Computed values

Q: What does r2SCAN+U give for TaV₂O₆ (space group P4₁, No. 76)?
A: The unit cell volume is 383.0 Å³ and the number of atoms in the cell is 36.

Q: What does GGA-PBEsol give for Cd₄Sn₄SeS₅Te₂ (space group I4mm, No. 107)?
A: The unit cell volume is 769.7 Å³ and the number of atoms in the cell is 32.

Q: What does GGA-PBEsol give for In2AlN3 (space group I-4m2)?
A: The unit cell volume (Z = 2) is 162.9 Å³ and the volume per atom is 13.58 Å³.

Q: What does HSE06+D3 give for ScBi₃Sb₂Se₉ (space group P3m1, No. 156)?
A: The unit cell volume is 415.3 Å³ and the number of formula units Z is 1.

Task: estimate the SevenNet-l3i5+D3(BJ) (machine-learned potential) result for ZnGa₂GeO₆ (space group R3, No. 146).
Answer: unit cell volume (hexagonal axes) 299.7 Å³ and number of formula units Z 3

Q: What does optB86b-vdW give for Zn₂GeSiN₄ (space group I4̄2m, No. 121)?
A: The unit cell volume (16 atoms) is 174.0 Å³.

Task: estimate the r2SCANh result for Y₁₆CuZn₇S₃₂ (space group P4̄3m, No. 215).
Answer: unit cell volume (56 atoms) 1318 Å³

Task: estimate the r2SCAN+rVV10 result for Sr3Nd2Al2O9 (space group I4/mmm).
Answer: unit cell volume (Z = 2) 416.0 Å³ and volume per atom 13.00 Å³

Task: estimate the rev-vdW-DF2 result for ordered Sn₀.₅Si₁.₅O₃ (space group R3, No. 146).
Answer: unit cell volume (hexagonal axes, 30 atoms) 394.4 Å³

Task: estimate the GGA-PBEsol result for Co₂NbV (space group P4/mmm, No. 123).
Answer: unit cell volume (4 atoms) 49.78 Å³

Q: What does r²SCAN give for KPrCr₂O₈ (space group P3̄m1, No. 164)?
A: The unit cell volume (Z = 1) is 222.6 Å³.

Q: What does r²SCAN give for NaInSn6 (space group Fm-3m)?
A: The unit cell volume is 855.7 Å³ and the number of atoms in the cell is 32.